K3DySc2O6 [P63/mcm] was studied in DFT-HSE06, where its unit cell volume (24 atoms) equals 346.8 Å³ and its volume per atom equals 14.45 Å³.
Ba2BiGaO5 [P2_1] was studied in r²SCAN+U, where its unit cell volume equals 304.2 Å³, its number of atoms in the cell equals 18 and its volume per atom equals 16.90 Å³.
Fe3Co3Ni [I4mm] was studied in PET-OMat-S (machine-learned potential), where its unit cell volume (Z = 2) equals 157.2 Å³ and its volume per atom equals 11.23 Å³.
NaGeBrF2 [P2_1/m] was studied in r²SCAN+rVV10, where its unit cell volume equals 202.0 Å³ and its number of formula units Z equals 2.
Within DFT-PBEsol, Mg2Cd2TeS3 [Cm] is found to have a unit cell volume of 414.9 Å³ and a number of formula units Z of 2.
Within AM05, In2GaAsSb2 [P-4m2] is found to have a unit cell volume (Z = 2) of 368.2 Å³.
Within optB88-vdW, L12 Ag3In is found to have a unit cell volume (Z = 1) of 76.19 Å³.
Mg2RuGa [Fm-3m] was studied in DFT-r2SCAN, where its unit cell volume (Z = 4) equals 251.8 Å³ and its volume per atom equals 15.74 Å³.
Cs2Na2ZrTe4 [C222] was studied in r²SCAN+rVV10, where its unit cell volume (18 atoms) equals 767.5 Å³.
CuAuInSn2 [P3m1] was studied in DFT-HSE06, where its unit cell volume (Z = 1) equals 114.1 Å³.
Na2Fe3O5 [P-3m1] was studied in PBE+U, where its unit cell volume equals 225.4 Å³, its number of formula units Z equals 2 and its volume per atom equals 11.27 Å³.
K2PtC2 [P-3m1] was studied in PET-OMAD-S (machine-learned potential), where its unit cell volume equals 116.4 Å³, its number of formula units Z equals 1 and its volume per atom equals 23.28 Å³.
Mg2La3Sn [Cmmm] was studied in SG4, where its unit cell volume equals 354.7 Å³ and its number of formula units Z equals 2.
Within DFT-r2SCAN, KMn4Sb2As [P4/mmm] is found to have a unit cell volume (Z = 1) of 198.5 Å³ and a volume per atom of 24.81 Å³.
Within PET-OMat-S (machine-learned potential), Sn3Se2Te [P-3m1] is found to have a unit cell volume (Z = 1) of 176.2 Å³ and a volume per atom of 29.36 Å³.
Within r²SCAN+rVV10, Pb7SiTe8 [Fm-3m] is found to have a unit cell volume (Z = 4) of 2112 Å³.
InAl2Ga2Sb5 [P1] was studied in DFT-PBEsol, where its unit cell volume equals 599.7 Å³ and its number of formula units Z equals 2.
Within GFN1-xTB (tight binding), Ga4Al2P3As3 [Pm] is found to have a unit cell volume of 271.3 Å³ and a number of atoms in the cell of 12.
Within r²SCAN+rVV10, GaAlF4 [C2/m] is found to have a unit cell volume of 312.5 Å³, a number of formula units Z of 4 and a volume per atom of 13.02 Å³.
Within r²SCAN+U, lithium cobalt phosphate (LiCoPO4) [Pnma] is found to have a unit cell volume (28 atoms) of 283.6 Å³ and a volume per atom of 10.13 Å³.
MgO [Fm-3m] was studied in r²SCAN+rVV10, where its unit cell volume (Z = 4) equals 73.36 Å³.
PtRu5 [P-3m1] was studied in DFT-PBEsol, where its unit cell volume equals 81.88 Å³ and its number of atoms in the cell equals 6.
La5OsSe4 [I4/m] was studied in PET-OMat-S (machine-learned potential), where its unit cell volume (20 atoms) equals 573.7 Å³ and its volume per atom equals 28.68 Å³.
aluminum monoxycarbide (Al2CO) [P-6m2] was studied in DFT-r2SCAN, where its unit cell volume (4 atoms) equals 41.71 Å³ and its volume per atom equals 10.43 Å³.
calcium manganate (CaMnO3) [R-3] was studied in r²SCAN+rVV10, where its unit cell volume (hexagonal axes) equals 340.8 Å³ and its number of atoms in the cell equals 30.
Within DFT (LDA), Hf2Mg2C [R-3m] is found to have a unit cell volume (hexagonal axes, Z = 3) of 283.9 Å³.
Within DFT-PBEsol, TaNbCN [Pm] is found to have a unit cell volume of 106.4 Å³, a number of atoms in the cell of 8 and a volume per atom of 13.31 Å³.
Within DFT-r2SCAN, InAlSe2 [R-3m] is found to have a unit cell volume (hexagonal axes) of 282.7 Å³, a number of atoms in the cell of 12 and a volume per atom of 23.56 Å³.
Cu2CdSiSe2Te2 [Fmm2] was studied in vdW-DF3-opt2, where its unit cell volume equals 808.8 Å³ and its number of atoms in the cell equals 32.
Within DFT-r2SCAN, Nb2FeNi9 [P4/mmm] is found to have a unit cell volume (12 atoms) of 140.2 Å³ and a volume per atom of 11.69 Å³.
Within PET-OMat-S (machine-learned potential), V2Te3 [R-3] is found to have a unit cell volume (hexagonal axes, 30 atoms) of 751.5 Å³.
Within DFT-r2SCAN, Cu3Zn4Ga [Pmma] is found to have a unit cell volume (16 atoms) of 208.3 Å³.